hybrid DFT (HSE06) predicts that (NH4)2CrCl6 (space group Fm-3m) has a computed band-gap energy of 1.24 eV.